Computed values

DFT-r2SCAN run on La2Pt2Si3Ge (No. 38) finished: cell volume = 320.3 Å³, number of formula units Z = 2